Calculated properties

| Crystal | Symmetry | Theory | Result |
|---|---|---|---|
| TaSc2B6 | P6/mmm, No. 191 | DFT (r2SCAN) | Sc 3d orbital occupancy per atom 1.9; normalized first moment of the occupied Sc 3d projected density of states about E_F -2.97 eV; Ta 5d orbital occupancy per atom 3.8; normalized first moment of the occupied Ta 5d projected density of states about E_F -3.45 eV; B 2p orbital occupancy per atom 2.5; normalized first moment of the occupied B 2p projected density of states about E_F -4.39 eV |
| ordered Rb0.5Li0.5NpS2 | Cmcm, No. 63 | DFT (r2SCAN) | Rb 4p orbital occupancy per atom 6.0; centroid of the occupied Rb 4p PDOS (E_VBM = 0) -11.51 eV; Np 6d orbital occupancy per atom 1.9; Np 5f orbital occupancy per atom 4.2; centroid of the occupied Np 5f PDOS (E_VBM = 0) -0.72 eV; S 3p orbital occupancy per atom 4.8 |
| HfKCs2OF5 | I4mm, No. 107 | DFT (r2SCAN) | O 2p orbital occupancy per atom 5.0; centroid of the occupied O 2p PDOS (E_VBM = 0) -0.22 eV; F 2p orbital occupancy per atom 5.7; centroid of the occupied F 2p PDOS (E_VBM = 0) -3.33 eV |
| GaIr2TiLa | I-4m2, No. 119 | DFT (r2SCAN) | La 5d orbital occupancy per atom 2.1; normalized first moment of the occupied La 5d projected density of states about E_F -2.87 eV; La 4f orbital occupancy per atom 0.2; normalized first moment of the occupied La 4f projected density of states about E_F -2.28 eV; Ti 3d orbital occupancy per atom 2.8; normalized first moment of the occupied Ti 3d projected density of states about E_F -2.35 eV |
| In5NiY | P4/mmm, No. 123 | DFT (r2SCAN) | In 5p orbital occupancy per atom 2.0; normalized first moment of the occupied In 5p projected density of states about E_F -3.50 eV |
| C14H10CuO4 | P21/c, No. 14 | r2SCAN+rVV10 | O 2p orbital occupancy per atom 4.7; centroid of the occupied O 2p PDOS (E_VBM = 0) -4.35 eV |
| CuPdIrLa2 | P4/nmm, No. 129 | DFT (r2SCAN) | Pd 4d orbital occupancy per atom 9.3; normalized first moment of the occupied Pd 4d projected density of states about E_F -3.09 eV; Cu 3d orbital occupancy per atom 9.8; normalized first moment of the occupied Cu 3d projected density of states about E_F -2.59 eV |
| Sn23Rh6Y7 | P-3m1, No. 164 | DFT (r2SCAN) | Y 4d orbital occupancy per atom 2.2; normalized first moment of the occupied Y 4d projected density of states about E_F -2.65 eV; Rh 4d orbital occupancy per atom 8.4; normalized first moment of the occupied Rh 4d projected density of states about E_F -3.04 eV; Sn 5s orbital occupancy per atom 1.4; normalized first moment of the occupied Sn 5s projected density of states about E_F -7.50 eV |
| ordered Hf0.5Ti0.5Mn | P4/mmm, No. 123 | DFT (r2SCAN) | Hf 5d orbital occupancy per atom 3.3; normalized first moment of the occupied Hf 5d projected density of states about E_F -2.15 eV; Ti 3d orbital occupancy per atom 2.9; normalized first moment of the occupied Ti 3d projected density of states about E_F -1.47 eV; Mn 3d orbital occupancy per atom 5.7; normalized first moment of the occupied Mn 3d projected density of states about E_F -2.28 eV |
| Cu2Fe3TiP6O24 | P1, No. 1 | r2SCAN+U | Cu 3d orbital occupancy per atom 9.2; normalized first moment of the occupied Cu 3d projected density of states about E_F -3.60 eV; Fe 3d orbital occupancy per atom 5.6; normalized first moment of the occupied Fe 3d projected density of states about E_F -5.77 eV; Ti 3d orbital occupancy per atom 1.9; normalized first moment of the occupied Ti 3d projected density of states about E_F -4.14 eV |
| Mg4ScY | F-43m, No. 216 | DFT (r2SCAN) | Y 4d orbital occupancy per atom 2.5; normalized first moment of the occupied Y 4d projected density of states about E_F -1.17 eV; Sc 3d orbital occupancy per atom 1.9; normalized first moment of the occupied Sc 3d projected density of states about E_F -0.81 eV |
| Pd3Mg4 | R-3, No. 148 | DFT (r2SCAN) | Pd 4d orbital occupancy per atom 9.7; normalized first moment of the occupied Pd 4d projected density of states about E_F -3.16 eV |
| Pt2Ca8Ge | Cm, No. 8 | DFT (r2SCAN) | Pt 5d orbital occupancy per atom 9.5; normalized first moment of the occupied Pt 5d projected density of states about E_F -3.11 eV; Ge 4s orbital occupancy per atom 1.8; normalized first moment of the occupied Ge 4s projected density of states about E_F -7.92 eV; Ge 4p orbital occupancy per atom 4.3; normalized first moment of the occupied Ge 4p projected density of states about E_F -1.60 eV |
| Li2Mn(SO4)2·2H2O | P21/c, No. 14 | r2SCAN+U+rVV10 | Mn 3d orbital occupancy per atom 5.2; centroid of the occupied Mn 3d PDOS (E_VBM = 0) -1.91 eV; H 1s orbital occupancy per atom 0.4; centroid of the occupied H 1s PDOS (E_VBM = 0) -8.19 eV; S 3p orbital occupancy per atom 1.2; centroid of the occupied S 3p PDOS (E_VBM = 0) -7.20 eV |
| Al2GaRu3 | Cmmm, No. 65 | DFT (r2SCAN) | Al 3p orbital occupancy per atom 1.9; normalized first moment of the occupied Al 3p projected density of states about E_F -3.78 eV |
| PdMnTe3 | Pm, No. 6 | r2SCAN+rVV10 | Te 5p orbital occupancy per atom 4.3; normalized first moment of the occupied Te 5p projected density of states about E_F -3.04 eV |